Compound; Space group; Functional; Theoretical band gap [eV]
Sr3Mo2O9; R-3c, no. 167; HSE06 hybrid DFT; 4.18
Cd3Te2S; P3m1, no. 156; G0W0 with spin-orbit coupling; 0.94
ScAuZnAl; F-43m, no. 216; r2SCAN meta-GGA; 0.00
ZnTiIrGa; F-43m, no. 216; HSE06 hybrid DFT; 0.69